Computed values

monoclinic CuSeO3 [P21/m, No. 11] was studied in r2SCAN+rVV10 shifted to the HSE06 gap, where its zero-frequency electronic refractive index equals 1.94, its high-frequency dielectric constant equals 3.77, its optical constant n at 589 nm equals 1.99, its optical birefringence (λ → ∞) equals 0.079, its birefringence Δn at 589 nm equals 0.081 and its Abbe's number equals 23.
Within r2SCAN, diamond-cubic Ge [Fd-3m] is found to have a Hill-averaged shear modulus GH of 54.18 GPa, a Young's modulus (Voigt–Reuss–Hill average) of 129.7 GPa, a C11 of 125.7 GPa, a C12 of 44.13 GPa and a C44 of 65.53 GPa. In the lab, Ge (Fd-3m) shows a shear modulus of 53 GPa, a Young's modulus of 131.6 GPa (isotropic aggregate from single-crystal elastic constants), a C11 of 129 GPa (single crystal, 300 K), a C12 of 48 GPa (single crystal, 300 K) and a C44 of 67 GPa (single crystal, 293 K, ultrasonic).
Within r2SCAN+rVV10, orthorhombic CdBa2S3 [Pnma, No. 62] (at 300 K) is found to have a κL of 2.0 W/mK, an isotopically pure lattice thermal conductivity of 2.0 W/mK, a phonon thermal conductivity κph in grains of size 100 nm of 1.4 W/mK, a lattice component of thermal diffusivity of 1.4 mm²/s, a CV/V of 1.41 MJ/(m³ K) and a heat-capacity-weighted anharmonic linewidth-to-frequency ratio in percent of 2.2.
Within r2SCAN+rVV10, half-Heusler BiPdYb is found to have a mean Bader atomic volume of ytterbium of 16.8 Å³, a mean Bader atomic volume of palladium of 23.7 Å³ and a mean Bader atomic volume of bismuth of 33.4 Å³.
Within r2SCAN+U+rVV10, tetragonal MoVO5 [P4/n, No. 85] (at 300 K) is found to have a median mean free path Λ of thermal energy carriers of 26 nm, a median group velocity of heat-carrying phonons of 2.8 km s⁻¹ and a median τph (heat carriers) of 9.2 ps.
Within r2SCAN, cubic SnZnMg2 [Fm-3m, No. 225] is found to have a shortest Mg–Sn bond length of 3.00 Å and a shortest Mg–Zn bond length of 3.00 Å.
triclinic BiHP4O12 [P-1, No. 2] was studied in r2SCAN shifted to the HSE06 gap, where its direct absorption edge (α = 1 μm⁻¹) equals 6.72 eV, its calculated optical absorption onset relative to Eg equals 0.03 eV, its direct absorption edge (α = 10 μm⁻¹) equals 6.82 eV, its 589 nm absorption coefficient due to k-conserving transitions equals 0.00 per μm and its photovoltaic efficiency limit of a 0.5 μm film from direct optical transitions equals 0.0 %.
Within PBEsol, tetragonal TiBaN2 [P4/nmm, No. 129] is found to have a shear modulus G of 48 GPa and a modulus of elasticity in tension of 127 GPa.
VMo3Se8 [P-6m2] was studied in r2SCAN+rVV10, where its fractional change in magnetic moment per fractional change in volume equals 0.60 and its B equals 34.7 GPa.
a HfSe2/Mo0.25W0.75Te2 heterobilayer was studied in r2SCAN+rVV10 (remark: unreliable, as it has next to no gap), where its binding energy Eb equals 15.6 meV/Å², its vdW gap width equals 3.65 Å and its interface dipole barrier equals 0.137 eV.
Within r2SCAN, tetragonal In2TiSc [P4/mmm, No. 123] is found to have a volume-specific absorption cross-section σ_abs/V of a small sphere in H₂O (400–700 nm) of 14 μm²/μm³ and a volume-specific absorption cross-section σ_abs/V of a small sphere in H₂O (700–1350 nm) of 5.4 μm²/μm³.
monoclinic Zn2HgCdMg2Te6 [P2, No. 3] (+2.4% biaxial strain in the (001) plane, other dimensions held) was studied in HSE06, where its calculated electronic band gap equals 0.93 eV.